[AMSET (on r²SCAN's bands)] CIPS (CuInP2S6) (Cc, #9): mobility of electrons in the photodiode = 62.1 cm²/(V s), mobility of holes in the photodiode = 13.6 cm²/(V s)
[r2SCAN] PbLa3VO8 (Cmcm, #63), temperature: 600 K: cubic forces at classical thermal displacements percent of harmonic = 23, four phonon percent of heat carrying phonons scattering = 16, tunnelling percent of conductivity = 36
[r2SCAN] LaHfIn6 (P4/mmm): nearest neighbours (Hf–In) = 3.15 Å, nearest neighbours (In–In) = 3.15 Å, nearest neighbours (La–In) = 3.28 Å
[r2SCAN] SrPdSn2 (R-3m, #166): width of hyperbolic range = 0.00 eV, mean interband ε2 from 800 to 2500 nm = 12